Calculated properties

crystal & symmetry & theory & phonon contribution to the Helmholtz free energy (T = 50 K) [meV per atom] & phonon contribution to the Helmholtz free energy (T = 100 K) [meV per atom] & phonon contribution to the Helmholtz free energy (T = 200 K) [meV per atom] & phonon contribution to the Helmholtz free energy (T = 298 K) [meV per atom] & phonon contribution to the Helmholtz free energy (T = 600 K) [meV per atom] & phonon contribution to the Helmholtz free energy (T = 1000 K) [meV per atom] \\
\hline
Ba3YFe2O9 & P3m1 & r2SCAN+U & 55 & 53 & 40 & 20 & -82 & -274 \\